Computed values

r2SCAN meta-GGA predicts that Sc2IrGa (space group P4/mmm) has a conventional cell volume of 70.44 Å³, a number of atoms in the cell of 4 and a volume per atom of 17.61 Å³.
PET-OMat-S (machine-learned potential) predicts that ZrNbZn6 (space group P4/mmm) has a cell volume of 128.8 Å³, a number of atoms in the cell of 8 and a volume per atom of 16.10 Å³.